Computed values

Sr3CdIn6O12Te in R3m by HSE06 (remark: doubtful: it includes the strain energy of another functional's geometry) → mixing energy relative to Sr4In6O12Te and Cd4In6O12Te in the I-43m structure -0.047 meV per atom